DFT (PBEsol) gives N1 S1 Sc2 (space group No. 194) an electrical resistivity of a square nanowire 8 nm wide at room temperature of 23.3 micro-ohm cm.